DFT results

We ran DFT (r2SCAN) on NiCu3Zn4 (P4/mmm) and found that its PDOS(E_F) of nickel 3d orbitals per eV per atom of Ni is 0.54, its PDOS(E_F) of copper 3d orbitals per eV per atom of Cu is 0.071 and its PDOS(E_F) of zinc 3d orbitals per eV per atom of Zn is 0.008.

We ran DFT (r2SCAN) on Hf5Sn3N (P63/mcm) and found that its PDOS(E_F) of hafnium 5d orbitals per eV per atom of Hf is 0.62, its PDOS(E_F) of tin 5s orbitals per eV per atom of Sn is 0.004, its PDOS(E_F) of tin 5p orbitals per eV per atom of Sn is 0.096 and its PDOS(E_F) of nitrogen 2p orbitals per eV per atom of N is 0.070.

When La2HfCo9 (R-3m) is calculated with DFT (r2SCAN), the PDOS(E_F) of lanthanum 5d orbitals per eV per atom of La is 0.38, the PDOS(E_F) of lanthanum 4f orbitals per eV per atom of La is 0.11, the PDOS(E_F) of hafnium 5d orbitals per eV per atom of Hf is 0.57 and the PDOS(E_F) of cobalt 3d orbitals per eV per atom of Co is 0.92.

We ran DFT (r2SCAN) on Ti3Ni2Ga4 (C2/m) and found that its PDOS(E_F) of titanium 3d orbitals per eV per atom of Ti is 0.94, its PDOS(E_F) of nickel 3d orbitals per eV per atom of Ni is 0.44, its PDOS(E_F) of gallium 4s orbitals per eV per atom of Ga is 0.017 and its PDOS(E_F) of gallium 4p orbitals per eV per atom of Ga is 0.12.

When Ba7Pd4Pt (Cm) is calculated with DFT (r2SCAN), the PDOS(E_F) of barium 5d orbitals per eV per atom of Ba is 0.56, the PDOS(E_F) of palladium 4d orbitals per eV per atom of Pd is 0.049 and the PDOS(E_F) of platinum 5d orbitals per eV per atom of Pt is 0.038.

We ran DFT (r2SCAN) on La5Co2Zn2 (Cmce) and found that its PDOS(E_F) of lanthanum 5d orbitals per eV per atom of La is 0.71, its PDOS(E_F) of lanthanum 4f orbitals per eV per atom of La is 0.069, its PDOS(E_F) of cobalt 3d orbitals per eV per atom of Co is 0.45 and its PDOS(E_F) of zinc 3d orbitals per eV per atom of Zn is 0.008.

When Ca2IrCu3Sn4 (P-4m2) is calculated with DFT (r2SCAN), the PDOS(E_F) of calcium 3d orbitals per eV per atom of Ca is 0.37, the PDOS(E_F) of iridium 5d orbitals per eV per atom of Ir is 0.95, the PDOS(E_F) of copper 3d orbitals per eV per atom of Cu is 0.11, the PDOS(E_F) of tin 5s orbitals per eV per atom of Sn is 0.065 and the PDOS(E_F) of tin 5p orbitals per eV per atom of Sn is 0.44.

We ran r2SCAN+rVV10 on Ca2BiAs2 (P4/mbm) and found that its PDOS(E_F) of calcium 3d orbitals per eV per atom of Ca is 0.13, its PDOS(E_F) of bismuth 6s orbitals per eV per atom of Bi is 0.078, its PDOS(E_F) of bismuth 6p orbitals per eV per atom of Bi is 0.19, its PDOS(E_F) of arsenic 4s orbitals per eV per atom of As is 0.004 and its PDOS(E_F) of arsenic 4p orbitals per eV per atom of As is 0.44.

We ran r2SCAN+rVV10 on La4SbAsS2 (P2/m) and found that its PDOS(E_F) of lanthanum 5d orbitals per eV per atom of La is 0.57, its PDOS(E_F) of lanthanum 4f orbitals per eV per atom of La is 0.11, its PDOS(E_F) of antimony 5s orbitals per eV per atom of Sb is 0.001, its PDOS(E_F) of antimony 5p orbitals per eV per atom of Sb is 0.11, its PDOS(E_F) of arsenic 4s orbitals per eV per atom of As is 0.001 and its PDOS(E_F) of arsenic 4p orbitals per eV per atom of As is 0.082.

We ran r2SCAN+rVV10 on Ba2UCd2As4 (C2/m) and found that its PDOS(E_F) of barium 5d orbitals per eV per atom of Ba is 0.071, its PDOS(E_F) of uranium 6d orbitals per eV per atom of U is 0.10, its PDOS(E_F) of uranium 5f orbitals per eV per atom of U is 1.26, its PDOS(E_F) of cadmium 4d orbitals per eV per atom of Cd is 0.002, its PDOS(E_F) of arsenic 4s orbitals per eV per atom of As is 0.003 and its PDOS(E_F) of arsenic 4p orbitals per eV per atom of As is 0.066.

When MgSc5N6 (C2/m) is calculated with DFT (r2SCAN), the PDOS(E_F) of scandium 3d orbitals per eV per atom of Sc is 0.071 and the PDOS(E_F) of nitrogen 2p orbitals per eV per atom of N is 0.45.

We ran DFT (r2SCAN) on BaMgPtAl (R3m) and found that its PDOS(E_F) of barium 5d orbitals per eV per atom of Ba is 0.71, its PDOS(E_F) of platinum 5d orbitals per eV per atom of Pt is 0.19 and its PDOS(E_F) of aluminum 3p orbitals per eV per atom of Al is 0.57.

When Ca2Ni12Cu5 (R-3m) is calculated with DFT (r2SCAN), the PDOS(E_F) of calcium 3d orbitals per eV per atom of Ca is 0.14, the PDOS(E_F) of nickel 3d orbitals per eV per atom of Ni is 1.51 and the PDOS(E_F) of copper 3d orbitals per eV per atom of Cu is 0.22.

When CaLaAgAu (F-43m) is calculated with DFT (r2SCAN), the PDOS(E_F) of calcium 3d orbitals per eV per atom of Ca is 0.44, the PDOS(E_F) of lanthanum 5d orbitals per eV per atom of La is 1.22, the PDOS(E_F) of lanthanum 4f orbitals per eV per atom of La is 0.15, the PDOS(E_F) of silver 4d orbitals per eV per atom of Ag is 0.054 and the PDOS(E_F) of gold 5d orbitals per eV per atom of Au is 0.070.

When Sc2MnCo2 (Immm) is calculated with DFT (r2SCAN), the PDOS(E_F) of scandium 3d orbitals per eV per atom of Sc is 0.51, the PDOS(E_F) of manganese 3d orbitals per eV per atom of Mn is 0.50 and the PDOS(E_F) of cobalt 3d orbitals per eV per atom of Co is 0.54.

We ran r2SCAN+U+rVV10 on Cs3NaMn2I9 (P-3m1) and found that its PDOS(E_F) of manganese 3d orbitals per eV per atom of Mn is 0.16 and its PDOS(E_F) of iodine 5p orbitals per eV per atom of I is 0.43.

We ran DFT (r2SCAN) on HfCrAl5 (P4/mmm) and found that its PDOS(E_F) of hafnium 5d orbitals per eV per atom of Hf is 0.61, its PDOS(E_F) of chromium 3d orbitals per eV per atom of Cr is 0.71 and its PDOS(E_F) of aluminum 3p orbitals per eV per atom of Al is 0.20.

When Ba4Ag3Au (Pmm2) is calculated with DFT (r2SCAN), the PDOS(E_F) of barium 5d orbitals per eV per atom of Ba is 0.99, the PDOS(E_F) of silver 4d orbitals per eV per atom of Ag is 0.028 and the PDOS(E_F) of gold 5d orbitals per eV per atom of Au is 0.042.

We ran r2SCAN+U on Cr2O3F (Imma) and found that its PDOS(E_F) of chromium 3d orbitals per eV per atom of Cr is 0.39, its PDOS(E_F) of oxygen 2p orbitals per eV per atom of O is 0.29 and its PDOS(E_F) of fluorine 2p orbitals per eV per atom of F is 0.006.

When MnPd4Pt4 (I4/mmm) is calculated with DFT (r2SCAN), the PDOS(E_F) of manganese 3d orbitals per eV per atom of Mn is 0.28, the PDOS(E_F) of palladium 4d orbitals per eV per atom of Pd is 0.87 and the PDOS(E_F) of platinum 5d orbitals per eV per atom of Pt is 1.12.

When SrPt2InSn (P21/m) is calculated with DFT (r2SCAN), the PDOS(E_F) of strontium 4d orbitals per eV per atom of Sr is 0.34, the PDOS(E_F) of platinum 5d orbitals per eV per atom of Pt is 0.24, the PDOS(E_F) of indium 5s orbitals per eV per atom of In is 0.092, the PDOS(E_F) of indium 5p orbitals per eV per atom of In is 0.43, the PDOS(E_F) of tin 5s orbitals per eV per atom of Sn is 0.055 and the PDOS(E_F) of tin 5p orbitals per eV per atom of Sn is 0.41.

We ran DFT (r2SCAN) on Nb12Sn3Bi (Pmmm) and found that its PDOS(E_F) of niobium 4d orbitals per eV per atom of Nb is 1.49, its PDOS(E_F) of tin 5s orbitals per eV per atom of Sn is 0.034, its PDOS(E_F) of tin 5p orbitals per eV per atom of Sn is 0.32, its PDOS(E_F) of bismuth 6s orbitals per eV per atom of Bi is 0.030 and its PDOS(E_F) of bismuth 6p orbitals per eV per atom of Bi is 0.18.

We ran DFT (r2SCAN) on Ni2Rh2IrPt2 (C2/m) and found that its PDOS(E_F) of nickel 3d orbitals per eV per atom of Ni is 1.10, its PDOS(E_F) of rhodium 4d orbitals per eV per atom of Rh is 1.34, its PDOS(E_F) of iridium 5d orbitals per eV per atom of Ir is 1.38 and its PDOS(E_F) of platinum 5d orbitals per eV per atom of Pt is 0.92.

We ran DFT (r2SCAN) on Sc5Mg3 (P4/mmm) and found that its PDOS(E_F) of scandium 3d orbitals per eV per atom of Sc is 0.71.

When AuAs4 (P21/c) is calculated with DFT (r2SCAN), the PDOS(E_F) of gold 5d orbitals per eV per atom of Au is 0.20, the PDOS(E_F) of arsenic 4s orbitals per eV per atom of As is 0.042 and the PDOS(E_F) of arsenic 4p orbitals per eV per atom of As is 0.23.

We ran r2SCAN+U+rVV10 on Rb6Mn2CrCl12 (I4/mmm) and found that its PDOS(E_F) of manganese 3d orbitals per eV per atom of Mn is 0.00, its PDOS(E_F) of chromium 3d orbitals per eV per atom of Cr is 0.52 and its PDOS(E_F) of chlorine 3p orbitals per eV per atom of Cl is 0.014.

When Y2Au6In (P-3m1) is calculated with DFT (r2SCAN), the PDOS(E_F) of yttrium 4d orbitals per eV per atom of Y is 0.78, the PDOS(E_F) of gold 5d orbitals per eV per atom of Au is 0.067, the PDOS(E_F) of indium 5s orbitals per eV per atom of In is 0.099 and the PDOS(E_F) of indium 5p orbitals per eV per atom of In is 0.42.

When Zr3Rh2Si3 (Cmcm) is calculated with DFT (r2SCAN), the PDOS(E_F) of zirconium 4d orbitals per eV per atom of Zr is 0.97, the PDOS(E_F) of rhodium 4d orbitals per eV per atom of Rh is 0.64 and the PDOS(E_F) of silicon 3p orbitals per eV per atom of Si is 0.21.

When MgPt3Sn5 (C2/c) is calculated with DFT (r2SCAN), the PDOS(E_F) of platinum 5d orbitals per eV per atom of Pt is 0.18, the PDOS(E_F) of tin 5s orbitals per eV per atom of Sn is 0.10 and the PDOS(E_F) of tin 5p orbitals per eV per atom of Sn is 0.29.

We ran DFT (r2SCAN) on SrPd6Pt6 (Immm) and found that its PDOS(E_F) of strontium 4d orbitals per eV per atom of Sr is 0.15, its PDOS(E_F) of palladium 4d orbitals per eV per atom of Pd is 1.08 and its PDOS(E_F) of platinum 5d orbitals per eV per atom of Pt is 1.21.

When Ni7In3 (C2/m) is calculated with DFT (r2SCAN), the PDOS(E_F) of nickel 3d orbitals per eV per atom of Ni is 0.58, the PDOS(E_F) of indium 5s orbitals per eV per atom of In is 0.041 and the PDOS(E_F) of indium 5p orbitals per eV per atom of In is 0.15.

We ran DFT (r2SCAN) on HfZrN2 (R-3m) and found that its PDOS(E_F) of hafnium 5d orbitals per eV per atom of Hf is 0.36, its PDOS(E_F) of zirconium 4d orbitals per eV per atom of Zr is 0.61 and its PDOS(E_F) of nitrogen 2p orbitals per eV per atom of N is 0.11.